Calculated properties

| Formula | Space group | System | Functional | Result | experimental value |
|---|---|---|---|---|---|
| RuSbS | P21/c | - | r²SCAN | energy above hull 0.0 meV/atom; cohesive energy 4.47 eV/atom; density 7.63 g/cm³; formation energy with spin-orbit coupling -0.532 eV/atom | density = 7.76 g/cm³ (arsenopyrite type, 298 K, X-ray density) |
| MnCoGe | P-62m | - | r²SCAN | formation energy -0.2 eV per atom | - |
| tetragonal GaZnRh4Sc2 | #123 | - | GGA-PBEsol | lowest optical phonon at the zone centre (negative if imaginary) 105.5 cm⁻¹; resistivity from phonons at 300 K (in the basal plane) 10.24 μΩ cm; resistivity from phonons at 300 K (along c) 10.00 μΩ cm; electron-phonon coupling constant λ 0.161; electrons' mean free path at 300 K 16.02 nm | - |
| tetragonal TiPb2O4 | #139 | constrained to the Ca2TiO4 lattice | PBEsol+U | calculated band gap 1.4 eV | - |
| orthorhombic ordered TiW0.5Mo0.5S4 | #44 | - | rev-vdW-DF2 | density of states within about 0.4 eV of the Fermi level 0.292 states/eV per atom | - |
| Ca2Rh4CuAs3 | P-4m2 | - | r²SCAN | quadrupole coupling size (Cu) 3.00 MHz; highest NQR line (Cu) 1.50 MHz | - |
| tetragonal Cu4MgP2 | #136 | -0.8% (001) biaxial strain | SevenNet-0 (machine-learned potential) | volume 13 Å³ per atom | - |
| junction between In0.625Al0.0625Ga0.3125P and InGaAs (In fraction 0.1875) grown on GaAs(001) | - | - | HSE06 + SOC | electron barrier from the first layer into the second -0.269 eV; hole barrier from the first layer into the second -0.534 eV; calculated first layer's gap 1.837 eV; calculated second layer's gap 1.035 eV | - |